Computed values

[r²SCAN+U] Ba7Fe(BO3)6 in R-3, at 300 K (remark: metallic, and in good metals electrons carry most of the heat; the lattice part leaves out scattering by electrons, so may be too high): a-axis lattice thermal conductivity of a single 100 nm grain = 0.89 W/(m K), lattice thermal conductivity along the b axis within a single 100 nm grain = 0.89 W/(m K), κL along c in a single 100 nm grain = 0.93 W/(m K)
[r²SCAN] Ca3SF3 in R-3, at 600 K: a-axis lattice thermal conductivity of a single 100 nm grain = 1.9 W/(m K), lattice thermal conductivity along the b axis within a single 100 nm grain = 1.9 W/(m K), κL along c in a single 100 nm grain = 2.2 W/(m K)
[r²SCAN] Ca(SCN)2 in C2/c, at 300 K: lattice thermal conductivity along the b axis within a single 100 nm grain = 1.4 W/(m K)
[r²SCAN] manganese hexacyanoosmate(II) in P-31m, at 300 K: a-axis lattice thermal conductivity of a single 100 nm grain = 1.9 W/(m K), lattice thermal conductivity along the b axis within a single 100 nm grain = 1.9 W/(m K)
[r²SCAN] barium copper fluoride BaCuF5 in Immm, at 300 K: a-axis lattice thermal conductivity of a single 100 nm grain = 1.1 W/(m K), lattice thermal conductivity along the b axis within a single 100 nm grain = 1.7 W/(m K), κL along c in a single 100 nm grain = 0.86 W/(m K)
[r²SCAN] NiGaS2 in I212121, at 300 K: a-axis lattice thermal conductivity of a single 100 nm grain = 2.7 W/(m K), lattice thermal conductivity along the b axis within a single 100 nm grain = 2.7 W/(m K), κL along c in a single 100 nm grain = 2.4 W/(m K)
[r²SCAN+rVV10] barium uranium telluride BaUTe4 in C2/m, at 300 K (remark: metallic, and in good metals electrons carry most of the heat; the lattice part leaves out scattering by electrons, so may be too high): a-axis lattice thermal conductivity of a single 100 nm grain = 0.66 W/(m K), lattice thermal conductivity along the b axis within a single 100 nm grain = 1.4 W/(m K), κL along c in a single 100 nm grain = 0.73 W/(m K)
[r²SCAN+U] V2O3F in Imma, at 300 K: a-axis lattice thermal conductivity of a single 100 nm grain = 16 W/(m K), lattice thermal conductivity along the b axis within a single 100 nm grain = 10 W/(m K), κL along c in a single 100 nm grain = 5.8 W/(m K)
[r²SCAN] barium aluminum phosphide BaAl2P2 in P2_1/c, at 600 K: a-axis lattice thermal conductivity of a single 100 nm grain = 0.98 W/(m K), lattice thermal conductivity along the b axis within a single 100 nm grain = 1.3 W/(m K), κL along c in a single 100 nm grain = 1.4 W/(m K)
[r²SCAN] Er(SeO3)F in P2_1/c, at 600 K: a-axis lattice thermal conductivity of a single 100 nm grain = 1.7 W/(m K), lattice thermal conductivity along the b axis within a single 100 nm grain = 1.4 W/(m K), κL along c in a single 100 nm grain = 1.3 W/(m K)
[r²SCAN+U] barium iron scandium oxide Ba2FeScO5 in P2_1/m, at 300 K: a-axis lattice thermal conductivity of a single 100 nm grain = 2.0 W/(m K), lattice thermal conductivity along the b axis within a single 100 nm grain = 2.9 W/(m K), κL along c in a single 100 nm grain = 2.0 W/(m K)
[r²SCAN+rVV10] GeSiS3 in P21/c, at 600 K: a-axis lattice thermal conductivity of a single 100 nm grain = 0.51 W/(m K), lattice thermal conductivity along the b axis within a single 100 nm grain = 0.56 W/(m K), κL along c in a single 100 nm grain = 1.5 W/(m K)